Computed values

At the DFT-r2SCAN level, ScPdZnIn (F-43m) shows a plasma frequency of 4.89 eV, a root-mean-square Fermi velocity of 6.32 ×10⁵ m/s and a ρ0 × λ of 13.6 ×10⁻¹⁶ Ω m².
According to DFT-r2SCAN, Sr₂IrAgC (P4/mmm) has a plasma frequency of 4.22 eV, a root-mean-square Fermi velocity of 6.83 ×10⁵ m/s, a ρ0 × λ of 19.8 ×10⁻¹⁶ Ω m², an ωp,min of 2.10 eV, a maximum plasma frequency of 6.68 eV and a figure of merit ρλ along the optimal transport axis of 8.17 ×10⁻¹⁶ Ω m².
At the DFT-r2SCAN level, SrIrAl₄ (Pmma) shows a plasma frequency of 3.84 eV, a root-mean-square Fermi velocity of 6.20 ×10⁵ m/s, a ρ0 × λ of 22.0 ×10⁻¹⁶ Ω m², an ωp,min of 3.14 eV, a maximum plasma frequency of 4.43 eV and a figure of merit ρλ along the optimal transport axis of 17.3 ×10⁻¹⁶ Ω m².
At the DFT-r2SCAN level, Y₅Sc₃S₈ (R3̄m) shows a plasma frequency of 5.94 eV, a root-mean-square Fermi velocity of 7.46 ×10⁵ m/s, a ρ0 × λ of 10.9 ×10⁻¹⁶ Ω m², an ωp,min of 5.93 eV, a maximum plasma frequency of 5.98 eV and a figure of merit ρλ along the optimal transport axis of 10.9 ×10⁻¹⁶ Ω m².
According to DFT-r2SCAN, La₂Cu₄Ga₃Ge (P4̄m2) has a plasma frequency of 4.40 eV, a root-mean-square Fermi velocity of 5.30 ×10⁵ m/s, a ρ0 × λ of 14.4 ×10⁻¹⁶ Ω m², an ωp,min of 3.17 eV, a maximum plasma frequency of 4.90 eV and a figure of merit ρλ along the optimal transport axis of 11.8 ×10⁻¹⁶ Ω m².
At the DFT-r2SCAN level, Ti2Pd9Zn (P4/mmm) shows a plasma frequency of 3.39 eV, a root-mean-square Fermi velocity of 3.39 ×10⁵ m/s, a ρ0 × λ of 16.5 ×10⁻¹⁶ Ω m², an ωp,min of 2.47 eV, a maximum plasma frequency of 3.77 eV and a figure of merit ρλ along the optimal transport axis of 14.1 ×10⁻¹⁶ Ω m².
At the DFT-r2SCAN level, C11b Hf₂Cu shows a plasma frequency of 3.53 eV, a root-mean-square Fermi velocity of 4.27 ×10⁵ m/s, a ρ0 × λ of 18.5 ×10⁻¹⁶ Ω m², an ωp,min of 2.98 eV, a maximum plasma frequency of 3.77 eV and a figure of merit ρλ along the optimal transport axis of 16.0 ×10⁻¹⁶ Ω m².
According to DFT-r2SCAN, Cu₂Au₂Zn (C2/m) has a plasma frequency of 8.57 eV, a root-mean-square Fermi velocity of 12.0 ×10⁵ m/s, a ρ0 × λ of 8.13 ×10⁻¹⁶ Ω m², an ωp,min of 8.52 eV, a maximum plasma frequency of 8.62 eV and a figure of merit ρλ along the optimal transport axis of 7.78 ×10⁻¹⁶ Ω m².